{"formula": "Ta-Mn-Fe compound Ta5MnFe4", "sg": "P4/mmm, #123", "xc": "r2SCAN", "plasma frequency [eV]": 4.36, "rms Fermi velocity [×10⁵ m/s]": 4.28, "resistivity times mean free path [×10⁻¹⁶ Ω m²]": 11.8, "lowest plasma frequency [eV]": 3.72, "highest plasma frequency [eV]": 4.65, "resistivity times mean free path along best axis [×10⁻¹⁶ Ω m²]": 10.4}
{"formula": "ScRh3As2 (scandium rhodium arsenide)", "sg": "C2/m, #12", "xc": "r2SCAN", "plasma frequency [eV]": 2.06, "rms Fermi velocity [×10⁵ m/s]": 2.88, "resistivity times mean free path [×10⁻¹⁶ Ω m²]": 36.9, "lowest plasma frequency [eV]": 0.97, "highest plasma frequency [eV]": 2.43, "resistivity times mean free path along best axis [×10⁻¹⁶ Ω m²]": 25.7}